PET-OMat-S (machine-learned potential) run on rock-salt silicon carbide [Fm-3m, no. 225] finished: volume of the unit cell (Z = 4) = 66.92 Å³
DFT-PBEsol run on copper indium tin oxide CuInSn2O6 [Pmm2, no. 25] finished: unit-cell volume = 138.6 Å³, number of formula units Z = 1, volume per atom = 13.86 Å³
PET-OMAD-S (machine-learned potential) run on CdZn3SSe3 [R3m, no. 160] finished: cell volume V (hexagonal axes, 24 atoms) = 549.4 Å³
DFT-r2SCAN run on cesium palladium zirconium fluoride Cs2Pd3ZrF12 [R-3m, no. 166] finished: unit cell volume (hexagonal axes, 54 atoms) = 1023 Å³
DFT-r2SCAN run on Y3Rh2Ge [Pnma] finished: cell volume (Z = 4) = 538.8 Å³
DFT-r2SCAN run on barium carbide BaC6 [R-3m, no. 166] finished: unit cell volume (hexagonal axes) = 257.5 Å³, number of atoms in the cell = 21
DFT (LDA) run on Co4ZnIn3 intermetallic [P4/mmm, no. 123] finished: conventional cell volume (8 atoms) = 107.1 Å³
r2SCAN+U run on CrSnSbO6 [P42nm] finished: unit-cell volume = 202.1 Å³, number of atoms in the cell = 18
DFT-PBE run on aluminum gallium antimonide AlGaSb2 [P-4m2, no. 115] finished: unit-cell volume = 121.1 Å³, number of atoms in the cell = 4
DFT-PBEsol run on CaHg5 [P6/mmm] finished: unit cell volume (6 atoms) = 151.9 Å³
SCAN run on Zr2AgAl [Pmmm] finished: unit cell volume (Z = 1) = 77.15 Å³
SevenNet-l3i5 (machine-learned potential) run on magnesium niobium oxide Mg5NbO6 [C2/m, no. 12] finished: unit cell volume = 243.5 Å³, number of atoms in the cell = 24
DFT-PBE run on CsAuCuI3 [Ama2] finished: volume of the unit cell = 943.2 Å³, number of atoms in the cell = 24, volume per atom = 39.30 Å³
DFT-PBE run on Re2Ag intermetallic [Cmmm, no. 65] finished: cell volume = 186.3 Å³, number of atoms in the cell = 12
DFT-r2SCAN run on potassium strontium rhodium fluoride KSrRhF6 [P312, no. 149] finished: unit cell volume (Z = 1) = 149.2 Å³, volume per atom = 16.57 Å³
DFT-PBEsol run on Pb2SbBr [P3m1, no. 156] finished: unit-cell volume = 155.1 Å³, number of formula units Z = 1
DFT-r2SCAN run on Mn2SeTe [P-6m2, no. 187] finished: unit cell volume = 88.11 Å³, number of formula units Z = 1
DFT-PBEsol run on AuPd2Sn2 intermetallic [Pmma, no. 51] finished: volume of the unit cell = 186.5 Å³, number of formula units Z = 2
DFT-r2SCAN run on Sr2PdPt intermetallic [P4/mmm, no. 123] finished: unit-cell volume (Z = 1) = 99.84 Å³
MACE-MPA-0 (machine-learned potential) run on hafnium zirconium titanium oxide Hf2ZrTiO8 [Pm, no. 6] finished: volume of the conventional unit cell (12 atoms) = 138.9 Å³
PET-MAD-S 1.6 (machine-learned potential) run on Ge3Si2C [I-4m2, no. 119] finished: volume of the conventional unit cell (12 atoms) = 216.2 Å³
DFT-PBE run on barium strontium hafnium oxide BaSrHf2O6 [Cmmm, no. 65] finished: conventional cell volume (20 atoms) = 290.3 Å³
r2SCANh run on ThVO4 [I41/amd] finished: unit-cell volume = 348.7 Å³, number of atoms in the cell = 24, volume per atom = 14.53 Å³
DFT-r2SCAN run on Sn6Al2PN [C2/m, no. 12] finished: unit cell volume (Z = 2) = 439.7 Å³, volume per atom = 21.98 Å³